Eu1 O6 Ra1 Zr2 (space group P4/mmm)
functional: r²SCAN shifted to the HSE06 gap
theoretical absorption onset relative to the band gap: 0.03 eV
direct absorption edge (α = 10 μm⁻¹): 6.22 eV
direct absorption coefficient at 589 nm: 0.00 per μm
ideal solar cell efficiency for a 0.5 μm thick absorber with direct absorption only: 14.8 %

Tl2PdI4 (space group P4/mmm)
functional: r²SCAN+rVV10 shifted to the HSE06 gap
theoretical absorption onset relative to the band gap: 1.27 eV
direct absorption edge (α = 10 μm⁻¹): 2.75 eV
direct absorption coefficient at 589 nm: 0.34 per μm
ideal solar cell efficiency for a 0.5 μm thick absorber with direct absorption only: 8.8 %

Sr$_{2}$CoN$_{2}$ (space group I4/mmm)
functional: r²SCAN shifted to the HSE06 gap
theoretical absorption onset relative to the band gap: 0.39 eV
direct absorption edge (α = 10 μm⁻¹): 2.87 eV
direct absorption coefficient at 589 nm: 0.00 per μm
ideal solar cell efficiency for a 0.5 μm thick absorber with direct absorption only: 9.0 %

CsRb$_{2}$PuCl$_{8}$ (space group P2/m)
functional: r²SCAN+rVV10 shifted to the HSE06 gap
theoretical absorption onset relative to the band gap: 0.03 eV
direct absorption edge (α = 10 μm⁻¹): 3.03 eV
direct absorption coefficient at 589 nm: 0.00 per μm
ideal solar cell efficiency for a 0.5 μm thick absorber with direct absorption only: 5.1 %